Simulation summary

* GaCoFe (#107): DFT (PBEsol) (remark: other calculations of this phase find no net moment) net magnetic moment per f.u. 3.41 Bohr magnetons
* ReRuAl2 (P4/nmm): DFT (r2SCAN) net moment per formula unit 0.00 μB
* UH8C6O6 (#2): DFT (r2SCAN) total spin moment 0.00 μB/formula unit
* Ag4Ba (#139): DFT (r2SCAN) magnetic moment 0.00 μB/formula unit
* PtCo3 (#139): DFT (PBEsol) total magnetic moment per formula unit 5.52 μB
* ScBiO4 (#65): r²SCAN+rVV10 net magnetic moment per f.u. 0.00 Bohr magnetons
* Zn3Cd5Se4S4 (#81): DFT (r2SCAN) total magnetic moment 0.00 μB per formula unit
* Ti3Ag4 (I4/mmm): DFT (r2SCAN) (remark: other calculations of this phase find no net moment) net magnetic moment per f.u. 0.78 Bohr magnetons
* SnInPbTe3 (#156): r²SCAN+rVV10 total spin moment 0.00 μB/formula unit
* VBi15Y16O48 (#1): DFT (r2SCAN) (remark: the magnetic order is undecided) net magnetic moment per f.u. 2.00 Bohr magnetons
* lithium metastannate (#12): DFT (r2SCAN) magnetic moment per formula unit 0.00 μB
* Hf2O(PO4)2 (C2/m): DFT (r2SCAN) total magnetic moment 0.00 μB/formula unit
* GeSb3Te6 (#11): r²SCAN+rVV10 magnetic moment 0.00 μB/formula unit
* CrInCs2Cl6 (#225): hybrid DFT (HSE06) (remark: not the ground state) total magnetic moment per formula unit 3.0 μB
* 10H-carborundum (#156): r²SCAN+rVV10 magnetic moment 0.00 μB per formula unit
* Ga3V2As3 (R32): DFT (PBE) (remark: another spin order may be lower) total spin moment per formula unit 1.56 μB
* CeLiCsBr5 (#15): r²SCAN+U total magnetization 0.00 μB per formula unit
* TlFeS2 (C2/m): DFT (r2SCAN) magnetic moment 0.00 μB per formula unit
* FeI3O9 (P63): optB88-vdW (remark: not the ground state; doubtful) total magnetic moment 5.00 μB per formula unit
* Sn2PbGeS4 (#26): DFT (r2SCAN) magnetic moment 0.00 μB per formula unit
* VNbC2 (#166): DFT (PBE) net magnetic moment 0.00 μB per formula unit
* CuMgS2O8 (#14): r²SCAN+U magnetic moment per formula unit 0.00 μB
* Ce2NCl3 (#72): DFT (r2SCAN) (remark: the magnetic order is undecided) total magnetic moment per formula unit 0.00 μB
* NpAg6Cl12 (#148): r²SCAN+U magnetic moment per formula unit 2.99 μB